PET-OMAD-S (machine-learned potential) gives orthorhombic Cd$_{2}$HgTe$_{3}$ in Cmc2$_{1}$ a unit cell volume of 824.7 Å³ and a number of formula units Z of 4.
PBEsol gives cubic ScZrRuZn in F-43m a volume of the conventional unit cell of 274.4 Å³ and a number of atoms in the cell of 16.